{"compound": "Mg6B11N2", "space_group": "R-3m", "method": "r²SCAN", "volume of the conventional unit cell (hexagonal axes) [Å³]": 564.9, "number of formula units Z": 3}
{"compound": "TiAgZn", "space_group": "P6₃/mmc", "method": "r²SCAN", "unit cell volume [Å³]": 94.38, "number of atoms in the cell": 6}
{"compound": "Sn5STe4", "space_group": "R-3m", "method": "MACE-MPA-0 (machine-learned potential)", "unit-cell volume (hexagonal axes) [Å³]": 931.8, "number of formula units Z": 3, "volume per atom [Å³]": 31.06}
{"compound": "Li₃RhO₃", "space_group": "Cm", "method": "r²SCAN", "volume of the unit cell (Z = 4) [Å³]": 247.0}
{"compound": "HgPd₂Pt₂S₅", "space_group": "C2/c", "method": "r²SCAN+rVV10", "unit cell volume (40 atoms) [Å³]": 770.8, "volume per atom [Å³]": 19.27}
{"compound": "SrPbTi₂O₆", "space_group": "P4/mmm", "method": "revTPSS", "conventional cell volume [Å³]": 122.3, "number of formula units Z": 1}
{"compound": "Fe2PtNi9", "space_group": "P4/mmm", "method": "GGA-PBE", "conventional cell volume [Å³]": 137.7, "number of formula units Z": 1}
{"compound": "AuCu3-type ScIn₃", "method": "AM05", "conventional cell volume [Å³]": 88.57, "number of formula units Z": 1}
{"compound": "Li₂MgZnN₂", "space_group": "R3m", "method": "HSE", "unit cell volume (hexagonal axes, 18 atoms) [Å³]": 177.4}
{"compound": "Ta₄W₅", "space_group": "P3̄m1", "method": "MS-B86bl", "cell volume V [Å³]": 148.5, "number of formula units Z": 1}
{"compound": "Ca₂PdV₂O₈", "space_group": "C2/m", "method": "r²SCAN+rVV10", "unit-cell volume (Z = 2) [Å³]": 365.3}
{"compound": "Sr₂Ga", "space_group": "I4/mmm", "method": "r²SCAN", "cell volume [Å³]": 452.0, "number of atoms in the cell": 12, "volume per atom [Å³]": 37.67}